Calculated properties

r2SCAN+rVV10 with HSE06 band edges gives P4/mmm FePd(001)/Pm-3m SrTiO3(100) (remark: this method failed a lab check: a barrier's change between two metals on one substrate) an E_c − E_F at the interface of 0.735 eV and an E_F − E_v at the interface of 2.60 eV.

DFT (r2SCAN) predicts that Co2Ni2AsP in Imma has a mean nearest-neighbour (NN) distance of arsenic for a coordination number of 5 of 2.282 Å.